{"formula": "LaTiPO", "sg": "P4/nmm", "xc": "DFT-r2SCAN", "intraband plasma frequency [eV]": 2.90, "rms band velocity at the Fermi level [×10⁵ m/s]": 3.59, "interconnect figure of merit ρλ [×10⁻¹⁶ Ω m²]": 21.4, "ħω_p,min [eV]": 0.48, "largest principal plasma frequency [eV]": 3.54, "figure of merit ρλ along the optimal transport axis [×10⁻¹⁶ Ω m²]": 14.4}
{"formula": "orthorhombic InGaRhS4", "sg": "No. 74", "xc": "DFT-r2SCAN", "intraband plasma frequency [eV]": 2.26, "rms band velocity at the Fermi level [×10⁵ m/s]": 3.83, "interconnect figure of merit ρλ [×10⁻¹⁶ Ω m²]": 38.3, "ħω_p,min [eV]": 1.98, "largest principal plasma frequency [eV]": 2.41, "figure of merit ρλ along the optimal transport axis [×10⁻¹⁶ Ω m²]": 32.5}
{"formula": "orthorhombic Ti3CP", "sg": "No. 63", "xc": "DFT-r2SCAN", "intraband plasma frequency [eV]": 3.12, "rms band velocity at the Fermi level [×10⁵ m/s]": 3.23, "interconnect figure of merit ρλ [×10⁻¹⁶ Ω m²]": 17.5, "ħω_p,min [eV]": 2.38, "largest principal plasma frequency [eV]": 3.97, "figure of merit ρλ along the optimal transport axis [×10⁻¹⁶ Ω m²]": 11.0}
{"formula": "rhombohedral Y2NiZn16", "sg": "No. 160", "xc": "DFT-r2SCAN", "intraband plasma frequency [eV]": 3.49, "rms band velocity at the Fermi level [×10⁵ m/s]": 4.37, "interconnect figure of merit ρλ [×10⁻¹⁶ Ω m²]": 19.4, "ħω_p,min [eV]": 3.32, "largest principal plasma frequency [eV]": 3.82, "figure of merit ρλ along the optimal transport axis [×10⁻¹⁶ Ω m²]": 16.7}
{"formula": "trigonal LaBi2O6", "sg": "No. 162", "xc": "DFT-r2SCAN", "intraband plasma frequency [eV]": 1.62, "rms band velocity at the Fermi level [×10⁵ m/s]": 1.98, "interconnect figure of merit ρλ [×10⁻¹⁶ Ω m²]": 40.4, "ħω_p,min [eV]": 0.73, "largest principal plasma frequency [eV]": 1.91, "figure of merit ρλ along the optimal transport axis [×10⁻¹⁶ Ω m²]": 30.0}
{"formula": "rhombohedral LaYPTe", "sg": "No. 160", "xc": "r²SCAN+rVV10", "intraband plasma frequency [eV]": 2.85, "rms band velocity at the Fermi level [×10⁵ m/s]": 3.91, "interconnect figure of merit ρλ [×10⁻¹⁶ Ω m²]": 25.2, "ħω_p,min [eV]": 0.99, "largest principal plasma frequency [eV]": 3.42, "figure of merit ρλ along the optimal transport axis [×10⁻¹⁶ Ω m²]": 17.9}
{"formula": "orthorhombic La3Mg4Sn4", "sg": "No. 71", "xc": "DFT-r2SCAN", "intraband plasma frequency [eV]": 2.48, "rms band velocity at the Fermi level [×10⁵ m/s]": 3.97, "interconnect figure of merit ρλ [×10⁻¹⁶ Ω m²]": 34.9, "ħω_p,min [eV]": 1.51, "largest principal plasma frequency [eV]": 2.92, "figure of merit ρλ along the optimal transport axis [×10⁻¹⁶ Ω m²]": 24.4}
{"formula": "cubic MoCrFe4", "sg": "No. 216", "xc": "DFT-r2SCAN", "intraband plasma frequency [eV]": 3.17, "rms band velocity at the Fermi level [×10⁵ m/s]": 2.93, "interconnect figure of merit ρλ [×10⁻¹⁶ Ω m²]": 15.6, "transport spin polarization [%]": 23}
{"formula": "hexagonal BaPdCu", "sg": "No. 187", "xc": "DFT-r2SCAN", "intraband plasma frequency [eV]": 4.19, "rms band velocity at the Fermi level [×10⁵ m/s]": 6.81, "interconnect figure of merit ρλ [×10⁻¹⁶ Ω m²]": 19.3, "ħω_p,min [eV]": 2.91, "largest principal plasma frequency [eV]": 4.70, "figure of merit ρλ along the optimal transport axis [×10⁻¹⁶ Ω m²]": 15.0}
{"formula": "orthorhombic Rh5Sn3", "sg": "No. 55", "xc": "DFT-r2SCAN", "intraband plasma frequency [eV]": 2.18, "rms band velocity at the Fermi level [×10⁵ m/s]": 2.03, "interconnect figure of merit ρλ [×10⁻¹⁶ Ω m²]": 23.0, "ħω_p,min [eV]": 1.99, "largest principal plasma frequency [eV]": 2.44, "figure of merit ρλ along the optimal transport axis [×10⁻¹⁶ Ω m²]": 20.4}
{"formula": "tetragonal Au3ZnSb2", "sg": "No. 139", "xc": "DFT-r2SCAN", "intraband plasma frequency [eV]": 7.97, "rms band velocity at the Fermi level [×10⁵ m/s]": 11.4, "interconnect figure of merit ρλ [×10⁻¹⁶ Ω m²]": 9.28, "ħω_p,min [eV]": 7.89, "largest principal plasma frequency [eV]": 8.01, "figure of merit ρλ along the optimal transport axis [×10⁻¹⁶ Ω m²]": 8.90}
{"formula": "tetragonal Ba2Pt4AuIn3", "sg": "No. 115", "xc": "DFT-r2SCAN", "intraband plasma frequency [eV]": 4.23, "rms band velocity at the Fermi level [×10⁵ m/s]": 6.00, "interconnect figure of merit ρλ [×10⁻¹⁶ Ω m²]": 17.5, "ħω_p,min [eV]": 2.79, "largest principal plasma frequency [eV]": 4.79, "figure of merit ρλ along the optimal transport axis [×10⁻¹⁶ Ω m²]": 13.9}
{"formula": "CaLa2Bi9", "sg": "P4/mmm", "xc": "r²SCAN+rVV10", "intraband plasma frequency [eV]": 5.25, "rms band velocity at the Fermi level [×10⁵ m/s]": 7.84, "interconnect figure of merit ρλ [×10⁻¹⁶ Ω m²]": 15.2, "ħω_p,min [eV]": 4.49, "largest principal plasma frequency [eV]": 5.59, "figure of merit ρλ along the optimal transport axis [×10⁻¹⁶ Ω m²]": 13.8}
{"formula": "orthorhombic CuAgZn6", "sg": "No. 25", "xc": "DFT-r2SCAN", "intraband plasma frequency [eV]": 7.94, "rms band velocity at the Fermi level [×10⁵ m/s]": 12.6, "interconnect figure of merit ρλ [×10⁻¹⁶ Ω m²]": 10.2, "ħω_p,min [eV]": 7.42, "largest principal plasma frequency [eV]": 8.66, "figure of merit ρλ along the optimal transport axis [×10⁻¹⁶ Ω m²]": 9.10}
{"formula": "cubic NpAl2", "sg": "No. 227", "xc": "DFT-r2SCAN", "intraband plasma frequency [eV]": 2.98, "rms band velocity at the Fermi level [×10⁵ m/s]": 3.48, "interconnect figure of merit ρλ [×10⁻¹⁶ Ω m²]": 21.0}
{"formula": "Sr3Si5", "sg": "Cmcm", "xc": "DFT-r2SCAN", "intraband plasma frequency [eV]": 2.43, "rms band velocity at the Fermi level [×10⁵ m/s]": 3.73, "interconnect figure of merit ρλ [×10⁻¹⁶ Ω m²]": 32.8, "ħω_p,min [eV]": 2.25, "largest principal plasma frequency [eV]": 2.66, "figure of merit ρλ along the optimal transport axis [×10⁻¹⁶ Ω m²]": 28.6}